Computed values

formula, space group, case, method, remark, result
CrAc6Ge2S14, "P1, No. 1", -, r2SCAN+rVV10, -, Cr 3d electron count per atom (filled states) 4.7; Cr 3d-band center vs. VBM (occupied states) -1.87 eV; Ac 6d electron count per atom (filled states) 1.8; Ac 5f electron count per atom (filled states) 0.4; Ac 5f-band center vs. VBM (occupied states) -3.09 eV; Ge 4s electron count per atom (filled states) 1.2
potassium sodium vanadium oxide KNa2VO4, -, "(100)-oriented film, about 14 Å thick (on the ordered crystal's own axes), with S for the outermost O", DFT-HSE06, -, CBM depth below vacuum 3.85 eV
NiV2(NH3)2O6, Pnma, -, r2SCAN+U, -, Ni 3d electron count per atom (filled states) 8.2; Ni 3d-band center vs. VBM (occupied states) -2.40 eV; V 3d electron count per atom (filled states) 2.9; V 3d-band center vs. VBM (occupied states) -3.90 eV; O 2p electron count per atom (filled states) 4.8; O 2p-band center vs. VBM (occupied states) -2.99 eV
Y5SnS5, C2/m, -, r2SCAN+rVV10, -, reflectance (λ = 450 nm) 22 %; reflectance (λ = 550 nm) 24 %; reflectance (λ = 633 nm) 28 %; reflectance (λ = 650 nm) 28 %
HfZrO4, Pc, "Al on Hf's site next to La on Zr's site, an ordered alloy", PBE0, Al_Hf–La_Zr(0) can rearrange into a lower defect; the host may rearrange around Al_Hf–La_Zr(0); Al_Hf–La_Zr can rearrange into a lower defect, transition level (2−/0) above Ev 1.93 eV
yttrium copper molybdenum oxide YCuMo2O8, "P1, No. 1", -, DFT-r2SCAN, -, E_above_hull 29 meV per atom; atomization energy per atom 5.82 eV/atom; crystal density 5.16 g/cm^3
crystalline V3Nb–a-Al2O3 interface, -, -, r2SCAN with HSE06 band edges, a learned potential made the glass; doubtful, p-SBH 4.444 eV
Y4AsP2Se, "P2/m, No. 10", -, MACE-MPA-0 (machine-learned potential), -, ΔHf -1.72 eV/atom
calcium lead zinc oxide Ca7PbZn24O32, "P1, No. 1", -, B3LYP, -, average volume per atom 13.6 Å^3/atom
Ca3NdTbTe3Se2, R3m, "wavelength: 633, thickness: 10", DFT-r2SCAN, -, minimum plasma energy over polarizations 1.09 eV; second-highest principal plasma energy divided by the highest 1; energy width ΔE of the transparent range above the lowest plasmon resonance 0.00 eV; reflectivity R(λ = 633 nm) 14 %; −Re(ε)/Im(ε) at a wavelength of 633 nm 0.00; CIELAB L* 39
PdAg2 intermetallic, "I4/mmm, No. 139", "(001) face, 17.8 Å film", WC, -, mean density of states in a window of roughly ±0.2 eV centred on EF 0.356 states/eV per atom
Ta2Al intermetallic, "I4/mmm, No. 139", -, PET-MAD-S 1.6 (machine-learned potential), -, lowest zone-center optical phonon frequency (negative if imaginary) 135.6 cm⁻¹
GaS (gallium(II) sulfide), "P-6m2, No. 187", -, r2SCAN+rVV10, -, phonon free energy Fph(50 K) 41 meV per atom; phonon free energy Fph(100 K) 38 meV per atom; phonon free energy Fph(200 K) 22 meV per atom; phonon free energy Fph(298 K) -3 meV per atom; phonon free energy Fph(600 K) -121 meV per atom; phonon free energy Fph(1000 K) -336 meV per atom
tetragonal Ba2ZnN2(001) with a cubic Ge(100) overlayer, -, -, r2SCAN+rVV10 with HSE06 band edges, -, band offset VBM(Ge) − VBM(Ba2ZnN2) 1.16 eV; band offset CBM(Ge) − CBM(Ba2ZnN2) 0.65 eV
spinel FeCr2S4, Fd-3m, -, HSE06+D3, D3 may have made this false, computed bandgap energy 1.70 eV
hafnium ruthenium germanide HfRuGe, "P-6m2, No. 187", on the lattice of NbRuGe, DFT-r2SCAN, -, avg. NN distance rNN 2.599 angstrom; mean distance d_avg of the 14 nearest atoms from the Hf site 2.872 angstrom
Sr6ZrO8, Fm-3m, interstitial O, r2SCAN with HSE06 band edges, -, no. of unpaired electrons for defect charge +1 1; no. of unpaired electrons for defect charge 0 0.00; no. of unpaired electrons for defect charge -1 1; no. of unpaired electrons for defect charge -2 0.00
magnesium palladium platinum antimonide MgPd4PtSb, "P4/mmm, No. 123", -, DFT-r2SCAN, -, Pd quadrupolar coupling constant CQ (absolute value) 67.6 MHz; position of the highest-frequency peak in the palladium NQR spectrum 19.6 MHz; main component Vzz of the EFG tensor at Sb -3.26 ×10²¹ V/m²; η of the EFG at Sb 0.00; Sb quadrupolar coupling constant CQ (absolute value) 42.9 MHz; position of the highest-frequency peak in the antimony NQR spectrum 12.9 MHz
Cu6Au2Zn3 intermetallic, "P-1, No. 2", -, DFT-r2SCAN, -, Cu 3d electron count per atom (filled states) 9.8; occupied Cu 3d band center relative to the Fermi level -2.89 eV; Au 5d electron count per atom (filled states) 9.8; occupied Au 5d band center relative to the Fermi level -4.86 eV; Zn 3d electron count per atom (filled states) 10; occupied Zn 3d band center relative to the Fermi level -7.70 eV
"amorphous Ge–Se–S (40 at.% Ge, 26 at.% Se and 34 at.% S)", -, -, DFT-r2SCAN, a learned potential made the glass, static dielectric constant 11.510
ZrRhZnAl, F-43m, -, DFT-r2SCAN, -, L* value 74; CIELAB red-green coordinate a* 2; colour coordinate b* -5; CIELAB chroma 5
YMg2Zn9 intermetallic, "R-3m, No. 166", -, DFT-r2SCAN, -, reflectance (λ = 450 nm) 69 %; reflectance (λ = 550 nm) 68 %; reflectance (λ = 633 nm) 65 %; reflectance (λ = 650 nm) 66 %
MnN2Br2, "C2/m, No. 12", -, r2SCAN+rVV10, -, E_above_hull 7 meV per atom; atomization energy per atom 3.95 eV/atom; crystal density 3.33 g/cm^3
Fe5Rh intermetallic, -, "(100)-oriented film, about 13 Å thick, with Ni for the outermost Fe", DFT-PBEsol, -, work function Φ 4.72 eV
indium molybdenum oxide In3MoO7, "P21, No. 4", -, r2SCAN+U, -, average Bader volume per In atom 12.0 Å³; average Bader volume per Mo atom 9.4 Å³; average Bader volume per O atom 12.6 Å³
TiBe12 (titanium beryllide), "I4/mmm, No. 139", -, DFT-r2SCAN, -, main component Vzz of the EFG tensor at Ti -0.08 ×10²¹ V/m²; η of the EFG at Ti 0.00; Ti quadrupolar coupling constant CQ (absolute value) 0.482 MHz; position of the highest-frequency peak in the titanium NQR spectrum 0.103 MHz
lithium cobalt oxide LiCo2O4, "P2/m, No. 10", -, DFT-HSE06, -, optical permittivity ε_opt 5.98; n 2.45; linear birefringence 1.013; reflectance R (hν < Eg) 0.176; αe 9.68 Å³ per formula unit
indium chromium sulfide InCrS3, "P21/m, No. 11", -, r2SCAN+rVV10, -, net spin moment 0.00 μ_B/atom
BaLaSn2 intermetallic, "Cmcm, No. 63", -, DFT-r2SCAN, -, elastic stiffness constant C11 69.8 GPa; elastic stiffness constant C12 21.8 GPa; elastic stiffness constant C13 32.9 GPa; elastic stiffness constant C22 64.2 GPa; elastic stiffness constant C23 18.0 GPa; elastic stiffness constant C33 80.4 GPa
LiRbTeO4, "I-4, No. 82", -, DFT-r2SCAN, -, ΔHf -1.56 eV/atom
Al2GaPt2NiTi3, "Amm2, No. 38", -, DFT-r2SCAN, -, paramagnetic Curie–Weiss temperature 84 K
LaIr2Zn5 intermetallic, "Immm, No. 71", -, DFT-r2SCAN, -, ε2^inter(3 eV) 8.7; ε2^inter(5 eV) 6.4